Simulation summary

Task: estimate the r2SCAN meta-GGA result for La₂YNpO₈ in P2/m, monoclinic.
Answer: cell volume V 167.6 Å³ and number of formula units Z 1

Task: estimate the r2SCAN meta-GGA result for V12Ga3Sb in Pmmm.
Answer: cell volume V (16 atoms) 224.2 Å³

Q: What does AM05 give for Si₂CGe in Pmc2₁, orthorhombic?
A: The cell volume V (Z = 2) is 120.7 Å³.

Q: What does r2SCAN meta-GGA give for HfCo₂Cu in P4/mmm, tetragonal?
A: The cell volume V (4 atoms) is 51.28 Å³.

Task: estimate the MACE-MPA-0 (machine-learned potential) result for IrNiAg₅ in Cm, monoclinic.
Answer: cell volume V (14 atoms) 228.3 Å³ and volume per atom 16.30 Å³

Task: estimate the PET-OMat-S (machine-learned potential) result for CrZr₄NbN₆ in P3̄m1, trigonal.
Answer: cell volume V 136.0 Å³, number of atoms in the cell 12 and volume per atom 11.33 Å³

Q: What does rVV10 give for HfMoSe4 in P-3m1?
A: The cell volume V (Z = 2) is 279.8 Å³.

Task: estimate the SevenNet-l3i5 (machine-learned potential) result for Y₄CSn₂ in I4/mmm, tetragonal.
Answer: cell volume V (14 atoms) 369.1 Å³ and volume per atom 26.36 Å³

Task: estimate the PET-OMAD-S (machine-learned potential) result for RuRh4Al5 in P4/mmm.
Answer: cell volume V (Z = 1) 131.0 Å³

Task: estimate the r2SCAN+SOC result for MnP-type tungsten monophosphide.
Answer: cell volume V 116.3 Å³ and number of atoms in the cell 8

Task: estimate the r2SCAN+U result for TlV15F48 in P-1.
Answer: cell volume V 809.0 Å³, number of atoms in the cell 64 and volume per atom 12.64 Å³

Task: estimate the DFT (PBEsol) result for Cd₃Se₂Te in P3m1, trigonal.
Answer: cell volume V (6 atoms) 181.2 Å³

Task: estimate the r2SCAN meta-GGA result for ZnGeO3 in C2/c.
Answer: cell volume V 447.2 Å³, number of atoms in the cell 40 and volume per atom 11.18 Å³

Task: estimate the DFT (PBEsol) result for YMn₂Ga₂ in I4/mmm, tetragonal (remark: not the ground state).
Answer: cell volume V 166.1 Å³, number of formula units Z 2 and volume per atom 16.61 Å³

Q: What does DFT (PBEsol) give for PdPtSn₄ in P4/mmm, tetragonal?
A: The cell volume V (Z = 1) is 134.5 Å³.

Q: What does r2SCAN meta-GGA give for TaNb₂Re₃ in Pm, monoclinic?
A: The cell volume V is 493.8 Å³ and the number of formula units Z is 5.

Q: What does r2SCAN meta-GGA give for cubic perovskite yttrium monoaluminate?
A: The cell volume V (5 atoms) is 49.88 Å³ and the volume per atom is 9.976 Å³.

Task: estimate the r2SCAN+SOC result for ScPt2Cu in I4/mmm.
Answer: cell volume V 121.5 Å³, number of formula units Z 2 and volume per atom 15.19 Å³

Q: What does r2SCAN meta-GGA give for Mg₃B₄ in R3̄m, rhombohedral?
A: The cell volume V (hexagonal axes, 21 atoms) is 237.1 Å³ and the volume per atom is 11.29 Å³.

Task: estimate the r2SCAN meta-GGA result for Ni₃GaSi₅ in C2/c, monoclinic.
Answer: cell volume V 473.8 Å³ and number of formula units Z 4

Q: What does r2SCAN meta-GGA give for LaZrIr in Cmcm, orthorhombic?
A: The cell volume V is 293.2 Å³ and the number of formula units Z is 4.

Q: What does r2SCAN meta-GGA give for Zr₂Ru₅B₂P in P4/mbm, tetragonal?
A: The cell volume V (20 atoms) is 259.0 Å³.

Q: What does r2SCAN meta-GGA give for wurtzite BeTe in P63mc?
A: The cell volume V (4 atoms) is 90.60 Å³.

Task: estimate the WC result for Na in I4/mmm.
Answer: cell volume V 72.72 Å³, number of atoms in the cell 2 and volume per atom 36.36 Å³

Q: What does r2SCAN meta-GGA give for CsBaHf₆N₉ in P312, trigonal?
A: The cell volume V is 258.6 Å³ and the number of formula units Z is 1.

Task: estimate the r2SCAN+rVV10 result for K5Th4Ir12Si12 in Cmmm.
Answer: cell volume V 1568 Å³ and number of atoms in the cell 66

Q: What does r2SCAN+rVV10 give for RbHgTaBr₆ in P3̄1c, trigonal?
A: The cell volume V is 670.0 Å³ and the number of formula units Z is 2.

Q: What does TM give for Sc₄N in Cmce, orthorhombic?
A: The cell volume V (20 atoms) is 390.3 Å³.

Q: What does PET-MAD-S 1.6 (machine-learned potential) give for RuAsTe in P21/c?
A: The cell volume V (12 atoms) is 240.7 Å³ and the volume per atom is 20.06 Å³.

Q: What does r2SCAN+rVV10 give for CuInO(AsO₄) in Pnma, orthorhombic?
A: The cell volume V (32 atoms) is 402.2 Å³.

Task: estimate the r2SCAN meta-GGA result for L12 NbRh₃.
Answer: cell volume V 57.79 Å³ and number of formula units Z 1

Q: What does r2SCAN meta-GGA give for Nb5GeB2 in I4/mcm?
A: The cell volume V (Z = 4) is 461.4 Å³.